N12 run on In3CuAg12 (space group P4/mmm, No. 123), under uniaxial strain of +2.4% in the [110] direction finished: N(E) within ~0.4 eV of EF = 0.291 states/eV per atom